Computed values

GaCd₂NaSe₄ in Pmn2₁ was studied in LAK (remark: doubtful: it includes the strain energy of another functional's geometry), where its E_form equals -0.92 eV per atom. Rh₆TiHf in P4/mmm ((001) in-plane biaxial strain of -1.2%) was studied in r2SCAN, where its strain along the (001) plane normal equals 1.220 %. The (112) facet of In₂Pd₉Ta in P4/mmm was studied in r2SCAN, where its γ_surf equals 1.67 J/m^2. Cu2ZrTe2Se in C2/m was studied in HSE06+SOC, where its undoped σ/τ along the least conducting axis at 300 K equals 7.3e-06 ×10¹⁸ per Ω m s, its undoped σ/τ along the least conducting axis at 600 K equals 0.0065 ×10¹⁸ per Ω m s and its undoped σ/τ along the least conducting axis at 900 K equals 0.076 ×10¹⁸ per Ω m s. Within r2SCAN, the (201) facet of Cr₃B₂ in P4/mbm (B termination above Cr) is found to have a work function Φ of 4.92 eV. Within r²SCAN+U, MnRbCs₂O₄ in Imm2 is found to have an elastic modulus c44 of 14.8 GPa, an elastic modulus c55 of 6.6 GPa and an elastic modulus c66 of 15.7 GPa. Neutral V_{Zn} in ZnCd₃S₄ in P4̄3m (Zn-rich regime) was studied in r²SCAN+rVV10, where its E_f equals 4.73 eV. Sr₃SF₃ in R3̄ was studied in r2SCAN, where its mean on-site interatomic force constant (IFC) for Sr equals 96 N/m, its mean on-site interatomic force constant (IFC) for S equals 89 N/m and its mean on-site interatomic force constant (IFC) for F equals 59 N/m. Ba₂RbI₅ in P2₁/c was studied in r2SCAN, where its crystallographic density Dx equals 4.52 g/cc, its energy above the lowest-energy combination of other phases equals -14 meV/atom and its E_coh per atom equals 3.40 eV per atom. Within r²SCAN+U, manganese selenite in P2₁/c is found to have a Se–O nearest-neighbor distance of 1.67 angstrom and a Mn–O nearest-neighbor distance of 2.06 angstrom. ZnCsBrCl₂ in Pnma was studied in r²SCAN+rVV10, where its E_form equals -1.70 eV per atom. B₂PAs in I4̄2d was studied in RPA@r²SCAN, where its E_form equals -0.33 eV per atom. Within r²SCAN with HSE06 band edges, F_{O} in BeMgO₂ in Pna2₁ (lattice site 4a (0.11 0.15 0.43), growth environment most favourable for its incorporation) (remark: further charges may be stable) is found to have a defect formation energy of the +1 charge state for EF at the valence band edge of -4.02 eV. Zn₉Pd₂Zr₃ in Immm was studied in r2SCAN, where its bare Drude plasma energy equals 3.03 eV, its lowest principal unscreened plasma frequency equals 2.57 eV, its lowest bulk plasmon energy equals 13.94 eV, its −ε′/ε″ (633 nm) equals 0.28, its solar absorptance αs (opaque) equals 39 % and its luminous transmittance of a 10 nm thick film equals 27 %. Within r²SCAN with HSE06 band edges, Sn on In's site in CuInW2O8 in C2/c (in the growth that favours it most) (remark: further charges may be stable) is found to have a defect formation energy of the +1 charge state for EF at the valence band edge of 0.28 eV and a defect formation energy of the -1 charge state for EF at the valence band edge of 2.63 eV. Within r2SCAN, SnHf₂B in P6₃/mmc is found to have a bare Drude plasma energy of 4.29 eV, a lowest principal unscreened plasma frequency of 2.30 eV, a lowest bulk plasmon energy of 17.19 eV, a solar absorptance αs (opaque) of 47 %, a luminous transmittance of a 10 nm thick film of 26 % and a width of the hyperbolic frequency range of 0.00 eV. Within r2SCAN, recoil-free γ-ray resonance absorption by iridium-193 in Ir₉Co₂Fe in P4/mmm is found to have a mean IS (vs. metallic Ir) of 0.40 mm/s. Pu₂CoNaO₈ in Cmmm was studied in r2SCAN, where its Pu–O nearest-neighbor distance equals 1.86 angstrom, its Co–O nearest-neighbor distance equals 1.96 angstrom and its Na–O nearest-neighbor distance equals 2.14 angstrom. Within r2SCAN, CaZn2P2 in P-3m1 is found to have a mean on-site interatomic force constant (IFC) for Ca of 79 N/m, a mean on-site interatomic force constant (IFC) for Zn of 85 N/m and a mean on-site interatomic force constant (IFC) for P of 141 N/m. β-NaFeO2-type zinc germanium nitride ((001) in-plane biaxial strain of +0.75%) was studied in B3PW91, where its theoretical VBM–CBM gap equals 3.52 eV. In the lab, unstrained ZnGeN2 (Pna21) shows a band gap of 3.4 eV (direct). PtNb₂Se₄S₂ in C2/m was studied in r²SCAN+rVV10, where its maximum ρλ over the transport axes equals 970 ×10⁻¹⁶ Ω m². CoLa₂N₂ in I4/mmm was studied in r2SCAN, where its maximum ρλ over the transport axes equals 44.1 ×10⁻¹⁶ Ω m². Within r²SCAN with HSE06 band edges, Sr_{Sc} in Al₄Sc₂Sr₆O₁₅ in C2 (at the allowed chemical potentials that minimize its formation energy) is found to have an E_form (EF at midgap) of 0.35 eV. Within r²SCAN shifted to the HSE06 gap, PaLi₂NaS₄ in P2/m is found to have a refractive index at 589 nm at 46° to the c axis of 2.32, an index of refraction along b at a wavelength of 589 nm of 2.52 and a n(589 nm) at 28° from the a axis of 2.63. Within r2SCAN, In₂RhMg₂ in I4₁/amd is found to have a mean Bader atomic volume of magnesium of 7.8 Å3, a mean Bader atomic volume of rhodium of 29.0 Å3 and a mean Bader atomic volume of indium of 30.5 Å3. MnBe₂RbCl₈ in P1̄ was studied in r²SCAN+U+rVV10, where its magnetic moment at the Mn site equals 3.90 μ_B. Within PET-OMat-S (machine-learned potential), Zr3In2Zn in P4/mmm is found to have an atomic volume of 21.0 Å3/atom. Within r²SCAN shifted to the HSE06 gap+SOC, PbNa₂At₄ in Cmmm is found to have a theoretical absorption threshold measured from the band-gap energy of 0.04 eV, an energy at which direct absorption first reaches 10 per micrometre of 2.21 eV, an α_dir(589 nm) of 3.3 per μm and a η_max of an ideal 0.5 μm thick solar cell (direct transitions only) of 20.1 %. Sc₄CuC₂S in P6̄m2 was studied in PBEsol, where its elastic stiffness coefficient c33 equals 185.5 GPa, its elastic stiffness coefficient c44 equals 44.58 GPa, its Poisson's ratio from the Hill-averaged bulk and shear moduli equals 0.284, its longitudinal acoustic velocity (polycrystalline average) equals 6.797 km/s, its S-wave velocity of the polycrystalline material equals 3.733 km/s and its elastic Debye temperature θD equals 500.7 K. SnInF₃ in Cm was studied in r²SCAN+rVV10 shifted to the HSE06 gap, where its RI (long-wavelength limit) equals 2.08, its electronic contribution to the dielectric constant equals 4.34, its n at 589 nm equals 2.23, its birefringence in the long-wavelength limit equals 0.138, its refractive-index anisotropy at 589 nm equals 0.211 and its energy at which direct absorption first reaches 1 per micrometre equals 3.44 eV. Ga₅Au₇La in Imm2 was studied in r2SCAN, where its bare Drude plasma energy equals 3.98 eV, its lowest principal unscreened plasma frequency equals 3.25 eV, its lowest bulk plasmon energy equals 11.99 eV, its −ε′/ε″ (633 nm) equals 0.96, its solar absorptance αs (opaque) equals 26 % and its luminous transmittance of a 10 nm thick film equals 22 %. Within GW (G0W0 from HSE06), GeV₂O₆ in P1̄ is found to have a theoretical minimum direct energy gap of 2.66 eV, a theoretical Eg (with SOC) of 2.24 eV, a separation of the spin-resolved valence band edges Ev↑ and Ev↓ of 1.50 eV, an energy separation between the spin-up and spin-down conduction band minima of 0.55 eV, a quasiparticle weight at the valence band maximum of 0.75 and a quasi-particle pole strength at the conduction band bottom of 0.75.